We ran DFT (r2SCAN) on rhombohedral MnTe6Ti3 (space group R-3, rhombohedral) and found that its unit cell volume (hexagonal axes, Z = 3) is 789.3 Å³.